DFT results

* Hf1 N4 V2 Zr1 in P4/mmm, tetragonal: DFT (PBEsol) (remark: another spin order may be lower) magnetic moment 1.86 μB/formula unit
* Au1 Ir1 Sr2 in Fm-3m, cubic: DFT (PBE) magnetic moment 0.00 μB/formula unit
* In2 K2 S4 Si1 in P21, monoclinic: DFT (r2SCAN) magnetic moment 0.00 μB/formula unit
* SrZn2N2 in P-3m1: r2SCAN+rVV10 magnetic moment 0.00 μB/formula unit
* Ca2NI in P63/mmc: hybrid DFT (HSE06) magnetic moment 0.00 μB/formula unit
* B6 Cr1 V2 in P6/mmm, hexagonal: revTPSS (remark: the magnetic order is undecided) magnetic moment 1.01 μB/formula unit
* Ca1 Fe2 O4 in Cmc21, orthorhombic: r2SCAN+U magnetic moment 0.00 μB/formula unit
* B4 W1 Y1 in Pbam, orthorhombic: DFT (r2SCAN) magnetic moment 0.00 μB/formula unit
* Ag2MgIn4Te4Se4 in P-42m: r2SCAN+D4 magnetic moment 0.00 μB/formula unit
* Ni5 P2 Sc1 in Immm, orthorhombic: DFT (r2SCAN) (remark: the magnetic order is undecided) magnetic moment 0.97 μB/formula unit
* Al5 Cu2 Ni7 in R-3m, rhombohedral: DFT (PBE) magnetic moment 0.00 μB/formula unit
* Al2CO in Pmc21: r2SCAN+rVV10 magnetic moment 0.00 μB/formula unit
* O7 Rb2 Tl2 V2 in P-3m1, trigonal: DFT (r2SCAN) magnetic moment 0.00 μB/formula unit
* MoSi2-type Zr2Pd in I4/mmm, tetragonal: r2SCAN+rVV10 magnetic moment 0.00 μB/formula unit
* Ba4 H6 Lu3 Na1 O6 in I4/mmm, tetragonal: DFT (r2SCAN) magnetic moment 0.00 μB/formula unit
* Re1 Se4 W1 in P-6m2, hexagonal: DFT (r2SCAN) (remark: another spin order may be lower) magnetic moment 0.97 μB/formula unit
* Co1 Fe1 Mg8 O10 in Cm, monoclinic: PBE+U (remark: another spin order may be lower) magnetic moment 7.0 μB/formula unit
* Ba2Au3Si in Imm2: r2SCAN+rVV10 magnetic moment 0.00 μB/formula unit
* Co1 Sc3 Si2 in Pnma, orthorhombic: DFT (r2SCAN) (remark: the magnetic order is undecided) magnetic moment 0.17 μB/formula unit
* Co2 Cu1 Hf1 in P4/mmm, tetragonal: DFT (LDA) magnetic moment 0.57 μB/formula unit
* Fe1 H5 Mn2 in I4mm, tetragonal: DFT (r2SCAN) magnetic moment 0.00 μB/formula unit
* Al6 Cu3 Fe1 in P3m1, trigonal: DFT (r2SCAN) magnetic moment 0.00 μB/formula unit
* Br3 Mo1 in Pm-3m, cubic: hybrid DFT (HSE06) (remark: not the ground state; doubtful: the result may owe much to the strain of another method's geometry) magnetic moment 3.0 μB/formula unit
* Al1 B2 Fe5 Ta2 in P4/mbm, tetragonal: DFT (r2SCAN) magnetic moment 0.2 μB/formula unit
* Ca2 H3 O6 Sb1 in P63cm, hexagonal: DFT (r2SCAN) magnetic moment 0.00 μB/formula unit
* Cr2 Ga1 Se8 V2 in Imm2, orthorhombic: r2SCAN+rVV10 magnetic moment 8.99 μB/formula unit
* Se3 Ta1 Tl1 in Cmc21, orthorhombic: r2SCAN+rVV10 magnetic moment 0.00 μB/formula unit
* Mn1 Sc2 Sn2 in C2/m, monoclinic: DFT (r2SCAN) magnetic moment 0.00 μB/formula unit
* Cl5 Li2 Mn1 in I4/m, tetragonal: r2SCAN+U+rVV10 magnetic moment 0.00 μB/formula unit
* Ba2AlSe3 in R-3c: r2SCAN+rVV10 magnetic moment 0.00 μB/formula unit
* NbRhSb in Pnma: DFT (r2SCAN) magnetic moment 0.00 μB/formula unit
* Sb2RuAlO6 in C2/m: DFT (LDA) magnetic moment 0.00 μB/formula unit